Ba2GeN2 [Cmce] by r2SCAN meta-GGA => mean vibrational wavenumber of the Ba sublattice 89 cm^-1, mean vibrational wavenumber of the Ge sublattice 174 cm^-1, mean vibrational wavenumber of the N sublattice 349 cm^-1
CsCdScO3 [Cmcm] by r2SCAN meta-GGA => atomic volume 16 A^3/atom
hexagonal K₂GeF₆ [P6₃mc, #186] by r2SCAN meta-GGA => Pugh's ratio B/G 1.88, compressional wave velocity 3.80 km s⁻¹, transverse sound velocity 2.12 km s⁻¹, vm 2.36 km s⁻¹, ΘD 289 K, glass limit of κ_lat 0.75 W m-1 K-1
AlHg₂AgTe₄ [I4̄2m, #121], p-type carriers by r²SCAN + SOC (remark: The undoped crystal's own electrons and holes change the coefficient by 10 μV/K or more up to 10¹⁸ per cm³ at 600 K and up to 10¹⁹ at 900 K, and the second set's often at heavier doping and lower temperature too. Those values, of which some even have their sign reversed, hang on the gap, and on giving electrons and holes the same relaxation time. r2SCAN usually makes a gap too narrow. HSE06 gives these bands a gap of 0.74 eV) => peak thermoelectric power factor per relaxation time at 300 K 5.9 ×10¹⁰ W/(m K² s), peak thermoelectric power factor per relaxation time at 600 K 18 ×10¹⁰ W/(m K² s), peak thermoelectric power factor per relaxation time at 900 K 32 ×10¹⁰ W/(m K² s)